Simulation summary

| Formula | Symmetry | Method | Linear specific heat coefficient γ [mJ/(mol K²)] |
|---|---|---|---|
| Al2Rh | Pmmm, #47 | PBEsol+DMFT | 1.971 |